Simulation summary

Formula	Space group	Functional	Unit cell volume [Å³]	Number of formula units Z
tetragonal HfZr4C4P	I4/mmm	r2SCAN meta-GGA	281.6	2